Computed values

Ga2ZnRu4Fe (P4/mmm) was studied in r²SCAN, where its elastic constant C11 equals 391 GPa, its elastic constant C12 equals 106 GPa, its elastic constant C13 equals 182 GPa, its elastic constant C33 equals 312 GPa, its elastic constant C44 equals 143 GPa and its elastic constant C66 equals 65.9 GPa.

Within r²SCAN, BiSnCu (F-43m) is found to have an elastic constant C11 of 110 GPa, an elastic constant C12 of 45.7 GPa and an elastic constant C44 of 2.5 GPa.

Within r²SCAN, NbLaBa2O6 (C2/m) is found to have an elastic constant C44 of 34.4 GPa, an elastic constant C55 of 64.0 GPa, an elastic constant C66 of 28.9 GPa, an elastic constant C15 of 8.2 GPa, an elastic constant C25 of -15.7 GPa and an elastic constant C35 of -14.9 GPa.

Within r²SCAN, SnBaN2 (I-42d) is found to have an elastic constant C11 of 197 GPa, an elastic constant C12 of 64.3 GPa, an elastic constant C13 of 67.9 GPa, an elastic constant C33 of 82.3 GPa, an elastic constant C44 of 45.2 GPa and an elastic constant C66 of 16.3 GPa.

Within r²SCAN, CuRhFe (P4/nmm) is found to have an elastic constant C11 of 238 GPa, an elastic constant C12 of 160 GPa, an elastic constant C13 of 173 GPa, an elastic constant C33 of 245 GPa, an elastic constant C44 of 117 GPa and an elastic constant C66 of 131 GPa.

ordered Zr0.25Ti0.75 (Pmmn) was studied in r²SCAN, where its elastic constant C11 equals 181 GPa, its elastic constant C12 equals 73.3 GPa, its elastic constant C13 equals 78.6 GPa, its elastic constant C22 equals 175 GPa, its elastic constant C23 equals 77.4 GPa and its elastic constant C33 equals 166 GPa.

Within r²SCAN+rVV10, PrKS2 (R-3m) is found to have an elastic constant C11 of 93.2 GPa, an elastic constant C12 of 25.7 GPa, an elastic constant C13 of 25.3 GPa, an elastic constant C33 of 64.7 GPa, an elastic constant C44 of 27.9 GPa and an elastic constant C14 of 9.4 GPa.

Y3AsTe2 (P-3m1) was studied in r²SCAN+rVV10, where its elastic constant C11 equals 124 GPa, its elastic constant C12 equals 35.6 GPa, its elastic constant C13 equals 55.6 GPa, its elastic constant C33 equals 102 GPa, its elastic constant C44 equals 59.3 GPa and its elastic constant C14 equals 24.9 GPa.

Within r²SCAN, AgYS2 (P-421m) is found to have an elastic constant C11 of 111 GPa, an elastic constant C12 of 58.4 GPa, an elastic constant C13 of 50.2 GPa, an elastic constant C33 of 100 GPa, an elastic constant C44 of 32.3 GPa and an elastic constant C66 of 47.5 GPa.

Within r²SCAN+rVV10, C10H12O4S (P21) is found to have an elastic constant C11 of 25.4 GPa, an elastic constant C12 of 7.0 GPa, an elastic constant C13 of 7.3 GPa, an elastic constant C22 of 16.3 GPa, an elastic constant C23 of 9.8 GPa and an elastic constant C33 of 17.9 GPa.

Within r²SCAN, RhLa2CaO6 (P21/c) is found to have an elastic constant C46 of 7.3 GPa.

Ca2PtH4 (Pmmn) was studied in r²SCAN, where its elastic constant C44 equals 21.1 GPa, its elastic constant C55 equals 41.1 GPa and its elastic constant C66 equals 29.5 GPa.

Within r²SCAN, Hf2ZrIr2In3 (Amm2) is found to have an elastic constant C44 of 58.8 GPa, an elastic constant C55 of 85.9 GPa and an elastic constant C66 of 82.5 GPa.

Ta2Nb9 (C2/m) was studied in r²SCAN, where its elastic constant C46 equals -16.5 GPa.

UB12H12 (P31c) was studied in r²SCAN, where its elastic constant C11 equals 51.2 GPa, its elastic constant C12 equals 19.8 GPa, its elastic constant C13 equals 10.0 GPa, its elastic constant C33 equals 60.8 GPa, its elastic constant C44 equals 18.9 GPa and its elastic constant C15 equals -1.8 GPa.

Within r²SCAN, LiSbS2 (C2/c) is found to have an elastic constant C46 of -0.5 GPa.

Within r²SCAN, Al2Co2YB (P4/mmm) is found to have an elastic constant C11 of 305 GPa, an elastic constant C12 of 46.8 GPa, an elastic constant C13 of 69.2 GPa, an elastic constant C33 of 247 GPa, an elastic constant C44 of 92.9 GPa and an elastic constant C66 of 75.4 GPa.

Within r²SCAN, Ag3ZnAl2 (Pmmn) is found to have an elastic constant C44 of 49.4 GPa, an elastic constant C55 of 40.8 GPa and an elastic constant C66 of 46.5 GPa.

Within r²SCAN, BaPtAl9 (P63/mmc) is found to have an elastic constant C11 of 110 GPa, an elastic constant C12 of 47.7 GPa, an elastic constant C13 of 54.2 GPa, an elastic constant C33 of 189 GPa and an elastic constant C44 of 53.0 GPa.

GaSr (P-1) was studied in r²SCAN, where its elastic constant C44 equals 31.3 GPa, its elastic constant C55 equals 17.7 GPa, its elastic constant C66 equals 17.6 GPa, its elastic constant C14 equals 11.2 GPa, its elastic constant C15 equals -3.2 GPa and its elastic constant C16 equals -6.0 GPa.

Within r²SCAN+U, SrMn3O13P3 (P21/m) is found to have an elastic constant C11 of 79.3 GPa, an elastic constant C12 of 64.4 GPa, an elastic constant C13 of 46.5 GPa, an elastic constant C22 of 266 GPa, an elastic constant C23 of 64.9 GPa and an elastic constant C33 of 199 GPa.

Within r²SCAN, Ca4As2N (I4/mmm) is found to have an elastic constant C11 of 119 GPa, an elastic constant C12 of 21.2 GPa, an elastic constant C13 of 32.2 GPa, an elastic constant C33 of 114 GPa, an elastic constant C44 of 29.6 GPa and an elastic constant C66 of 34.6 GPa.

RuFeMg2Ge2 (Ibam) was studied in r²SCAN, where its elastic constant C11 equals 198 GPa, its elastic constant C12 equals 67.7 GPa, its elastic constant C13 equals 36.3 GPa, its elastic constant C22 equals 165 GPa, its elastic constant C23 equals 63.4 GPa and its elastic constant C33 equals 169 GPa.

FeKAs2O7 (P-1) was studied in r²SCAN+U, where its elastic constant C45 equals 0.5 GPa, its elastic constant C46 equals 0.0 GPa and its elastic constant C56 equals 2.3 GPa.